Calculated properties

La2Zn3Al in P6/mmm / r2SCAN / total spin moment: 0.92 μB/formula unit
HfSbTi₂ in P4₂/mmc / PBEsol / total spin moment: 0.00 μB/formula unit
Pt4Ag3In in R-3m / r2SCAN / total spin moment: 0.00 μB/formula unit
AgBa₃IO₇ in Cmcm / r2SCAN / total spin moment: 0.00 μB/formula unit
Cr₃Fe₃Ge₂ in R32 / PBEsol+SOC (remark: another spin order may be lower) / total spin moment: 2.98 μB/formula unit
Pt2GaGeSe8 in C2/m / r2SCAN+D4 (remark: the magnetic order is undecided) / total spin moment: 0.71 μB/formula unit
CrMnO₃ in Cc / r2SCAN+rVV10 (remark: the magnetic order is undecided) / total spin moment: 0.00 μB/formula unit
CoFeRhSi in F4̄3m / LDA / total spin moment: 4.52 μB/formula unit
Fe2Al in P-3m1 / LDA+SOC / total spin moment: 4.09 μB/formula unit
BaGdGe₂Zn₂ in P6₃/mmc / r2SCAN / total spin moment: 0.00 μB/formula unit
SnBi8Se in I4 / r2SCAN+rVV10 / total spin moment: 0.00 μB/formula unit
Ta3Pt3WSe6S8 in P-3 / r2SCAN / total spin moment: 0.00 μB/formula unit
CaRuPb2O6 in R-3 / PBEsol / total spin moment: 1.42 μB/formula unit
C21N in P-1 / r2SCAN / total spin moment: 0.00 μB/formula unit
AsKSn in P6₃mc / rev-vdW-DF2 / total spin moment: 0.00 μB/formula unit
ClIPd in P2₁/c / r2SCAN+rVV10 / total spin moment: 0.00 μB/formula unit